First-principles data

| formula | space group | theory | spectral width of the indefinite-permittivity range [eV] | mean imaginary dielectric constant ε₂ due to interband transitions at wavelengths of 800 to 2500 nm |
|---|---|---|---|---|
| Sr2MgSn8 | P4/mmm | DFT (r2SCAN) | 0.00 | 63 |
| Ba<sub>2</sub>SrGa<sub>2</sub> | Immm, #71 | DFT (r2SCAN) | 0.00 | 21 |
| Ca2Rh5InGa2 | P4/mbm | DFT (r2SCAN) | 0.00 | 34 |
| Sc<sub>4</sub>PtCu<sub>3</sub> | P4/mmm, #123 | DFT (r2SCAN) | 0.00 | 20 |
| Y<sub>3</sub>Mg<sub>3</sub>CuAuGa | P-6, #174 | DFT (r2SCAN) | 0.00 | 36 |
| CeIr<sub>5</sub> | P6/mmm, #191 | DFT (r2SCAN) | 0.00 | 82 |
| Mo<sub>2</sub>Pt | I4<sub>1</sub>/amd, #141 | DFT (r2SCAN) | 0.00 | 71 |
| ordered Sr<sub>0.5</sub>Ca<sub>0.5</sub>Ni | Amm2, #38 | DFT (r2SCAN) | 0.00 | 20 |